formula  symmetry  system  method  result
trigonal CsRbNpF6  P-31c, no. 163  -  r2SCAN+U  abs(CQ) for Rb 12.4 MHz; highest NQR transition frequency for Rb 6.18 MHz; electric field gradient Vzz at F 2.88 ×10²¹ V/m²; asymmetry parameter of the electric field gradient at F 0.11
P4/nmm LaOBr(001) on P4/nmm BiOI(001)  -  -  r2SCAN+rVV10  interface separation energy 0.294 J/m2; shortest distance across the interface 3.94 Å; interfacial dipole 0.246 eV
orthorhombic CaIr2O6  Pnma, no. 62  -  r²SCAN  DOS-weighted average phonon frequency ωav 360 cm-1; Debye temperature from the mean lattice vibrational frequency 691 K; maximum phonon gap 0 cm-1; vibrational energy at 0 K 67.0 meV/atom; specific heat at constant volume at 298 K 0.329 J/(g K)
tetragonal SrPdAgGe2  I-4m2, no. 119  -  r²SCAN  shear modulus 35.2 GPa; Young's modulus of elasticity 92.1 GPa; Poisson's ratio σ 0.31; mass per unit volume 7.22 g/cm^3; inverse volume compressibility 80.4 GPa; elastic anisotropy index Aᵁ 0.36
tetragonal Zr2GaBi3  P-4m2, no. 115  -  r²SCAN  calculated E_gap 0.00 eV
monoclinic Ca3AlGa2Si2NbO14  C2, no. 5  +0.5% [100] uniaxial strain  PET-MAD-S 1.6 (machine-learned potential)  strain-induced change in total energy 0.103 meV/atom; σ_uniaxial (tensile > 0) 0.557 GPa
tetragonal K2In2BiAs  P4mm, no. 99  -  r2SCAN+rVV10  hyperbolic bandwidth 0.33 eV; chroma 4; lightness index L* 72; a* value -3; CIE 1976 colour parameter b* 3; minimum ħω_p over polarizations 1.04 eV
rhombohedral NaLi2CrF6  R3, no. 146  -  r2SCAN+U  energy above hull (E_hull) 23 meV/atom; mass per unit volume 3.13 g/cm^3
orthorhombic Rb2CePd3S6  Fmmm, no. 69  -  r2SCAN+rVV10  per-atom electron population of the occupied Rb(4p) states 6.0; rubidium 4p band centre (filled states only, valence band top at zero) -10.30 eV; per-atom electron population of the occupied Ce(5d) states 2.2; per-atom electron population of the occupied Ce(4f) states 1.0; cerium 4f band centre (filled states only, valence band top at zero) -0.84 eV; per-atom electron population of the occupied Pd(4d) states 8.8
SrPbZnSb2  Cmc21  -  LDA  power reflection coefficient at 589 nm 56.36 %; refractive index n (λ = 589 nm) 4.337; 589 nm extinction coefficient 3.357; refractive index n (λ = 193 nm) 0.545; 193 nm extinction coefficient 1.881
tetragonal BaRhZn  P4/nmm, no. 129  -  r²SCAN  electric field gradient Vzz at Zn 5.75 ×10²¹ V/m²; asymmetry parameter of the electric field gradient at Zn 0.00; abs(CQ) for Zn 16.9 MHz; highest NQR transition frequency for Zn 5.08 MHz
orthorhombic VMo2N4  Pnnm, no. 58  double counting: following, bands: r2scan, kelvin: 600  r2SCAN+DMFT at 600 K  magnetic-ion contribution to the states at the poorer edge of the DMFT gap (0 if there is no gap or a wide band sets it) 0.00 %